Simulation summary

Crystal  Case  Method  Cell parameter a [Å]  Average of the 4 shortest interatomic distances from the doping site [Å]  Relative change in volume per atom [%]
spinel CdAl₂Se₄  Se-site As, 12.5% As  PBEsol  10.83  2.540  0.290